Simulation summary

Q: What does r2SCAN give for Y$_2$NiIr$_3$Ge$_4$ (yttrium nickel iridium germanide) (space group P$\bar{4}$m2, No. 115)?
A: The magnetic moment per atom is 0.05 μ_B/atom.

Q: What does r2SCAN give for CaRh2Zn4 (space group P42/mnm) (remark: metallic, and in good metals electrons carry most of the heat)?
A: The B/G is 4.25, the speed of sound (longitudinal) is 4.28 km s⁻¹, the v$_t$ is 1.81 km s⁻¹, the Debye velocity is 2.05 km s⁻¹, the Debye temperature (Θ$_D$) is 240 K and the minimum lattice thermal conductivity is 0.68 W/(m·K).